Calculated properties

P-type conduction in CuAlGeS4 [I-4, tetragonal] was studied in HSE06 with spin–orbit coupling, where its thermoelectric power (TEP) at 900 K with doping of 1e+18 per cubic centimetre equals 833 μV K⁻¹, its thermoelectric power (TEP) at 900 K with doping of 1e+19 per cubic centimetre equals 634 μV K⁻¹, its thermoelectric power (TEP) at 900 K with doping of 1e+20 per cubic centimetre equals 436 μV K⁻¹ and its thermoelectric power (TEP) at 900 K with doping of 1e+21 per cubic centimetre equals 241 μV K⁻¹.
Pd2Al [Pnma, orthorhombic] was studied in rVV10, where its ΔE_f equals -0.8 eV per atom.
CaGaAl2 [Pnma] was studied in r2SCAN, where its computed electronic band gap equals 0.0 eV.
A native oxygen interstitial (O_i) in BaSrO2 [R-3m, rhombohedral] was studied in r2SCAN with HSE06 band edges, where its photoluminescence linewidth at 300 K for recombination of a valence-band hole with the defect in charge state -2 equals 0.61 eV.
BaGaGeH [P3m1, trigonal] was studied in HSE06 with spin–orbit coupling, where its Seebeck coefficient S_a of the undoped material at 600 K equals -284 μV K⁻¹, its Seebeck coefficient S_a of the undoped material at 900 K equals -227 μV K⁻¹, its Seebeck coefficient S_c of the undoped material at 600 K equals -326 μV K⁻¹ and its Seebeck coefficient S_c of the undoped material at 900 K equals -257 μV K⁻¹.
A cadmium monovacancy (VCd) in MgCd4Te5 [I-4m2, tetragonal] (site 4e at 0 0 0.2) was studied in r2SCAN+rVV10 with HSE06 band edges (remark: further charges may be stable), where its zero-phonon line for electron capture in charge state -1 equals 1.16 eV, its relaxation energy for electron capture in charge state -1 equals 0.34 eV, its average phonon energy ⟨ħω⟩ for electron trapping at a defect of charge -1 equals 10 meV, its lower bound on the electron–phonon coupling strength (Huang–Rhys S) for electron capture at defect charge -1 equals 32.7, its configuration-coordinate crossing-point barrier for electron capture by the -1 charge state equals 0.48 eV and its photoluminescence peak energy for radiative recombination of a conduction-band electron with the defect in charge state -1 equals 0.81 eV.
Rb2KTiCl6 [Immm, orthorhombic] was studied in r2SCAN+U+rVV10, where its paramagnetic Curie–Weiss temperature equals -0.51 K.
Within HSE06, B14Se5 [P2_1/m, monoclinic] is found to have a computed smallest direct gap of 3.01 eV and a computed fundamental gap including spin–orbit effects of 2.97 eV.
HfTiIr2Au2Ga2 [P-4m2, tetragonal] was studied in r2SCAN+SOC (remark: doubtful: it includes the strain energy of another functional's geometry), where its ΔE_f equals -0.5 eV per atom.
Mn3Ga (112) [I4/mmm] on a SrAgP (10-12) [P6_3/mmc] substrate was studied in r2SCAN+rVV10, where its shortest distance across the interface equals 2.50 angstrom and its interface dipole potential step ΔV equals 1.45 eV.
Within r2SCAN, RbVO2(IO3)2 [P-1, triclinic] (at 300 K) is found to have a median group velocity of heat-carrying phonons along the direction of highest thermal conductivity of 1.3 km/s and a median relaxation time τ of the heat carriers in the direction of maximum thermal conductivity of 3.6 ps.
IrInGa [P-62m, hexagonal] was studied in r2SCAN, where its DOS at E_F with SOC equals 0.33 per eV per atom.